Computed values

r²SCAN+rVV10 with HSE06 band edges gives aluminum replacing germanium (Al(Ge)) in triclinic K2GeSe3 [P-1, no. 2] (in the growth regime where the defect forms most readily) (remark: further charges may be stable) an E_form at the VBM (q = +1) of 0.71 eV, an E_form at the VBM (q = 0) of 0.54 eV and an E_form at the VBM (q = -1) of 1.76 eV. r²SCAN with HSE06 band edges gives antisite beryllium on the zinc sublattice (Be(Zn)) in tetragonal zinc beryllium selenide ZnBeSe2 [I-42d, no. 122] (in the growth regime where the defect forms most readily) an E_form at the VBM (q = 0) of 0.09 eV and an E_form at the VBM (q = -2) of 7.68 eV.